{"formula": "Li2PaNpN4", "sg": "I-4m2", "xc": "r2SCAN", "unit cell volume (Z = 2) [Å³]": 215.7}
{"formula": "CrB-type YGe", "sg": "Cmcm", "xc": "SevenNet-0 (machine-learned potential)", "cell volume V (8 atoms) [Å³]": 184.5}
{"formula": "Cs2GaAlTe4", "sg": "I-42m", "xc": "r2SCAN+rVV10", "volume of the unit cell [Å³]": 584.0, "number of formula units Z": 2, "volume per atom [Å³]": 36.50}
{"formula": "Zr3Hg2C2", "sg": "R-3m", "xc": "r2SCAN", "unit cell volume (hexagonal axes, Z = 3) [Å³]": 362.7}
{"formula": "SiGe3", "sg": "R3m", "xc": "MACE-MPA-0 (machine-learned potential)", "unit cell volume (hexagonal axes) [Å³]": 540.7, "number of formula units Z": 6, "volume per atom [Å³]": 22.53}
{"formula": "La3Si5", "sg": "Cmcm", "xc": "r2SCAN", "volume of the unit cell (32 atoms) [Å³]": 724.5}
{"formula": "LaCu3", "sg": "Pmma", "xc": "r2SCAN+rVV10", "cell volume V (8 atoms) [Å³]": 139.1}
{"formula": "GaSbTe3", "sg": "Immm", "xc": "PBE", "volume of the conventional unit cell [Å³]": 602.5, "number of atoms in the cell": 20}